Crystal & Space group & Theory & Calculated least direct gap [eV] & Calculated band gap with spin-orbit coupling [eV] & Calculated least direct gap with spin-orbit coupling [eV] \\
\hline
NaPaGeO5 & C2/c & HSE06 & 5.34 & 5.04 & 5.04 \\